DFT results

formula, symmetry, theory, relative energy vs. Fm-3m ordering [meV atom⁻¹]
MgPd2Zn, "Pm-3m, #221", DFT (r2SCAN), 3.685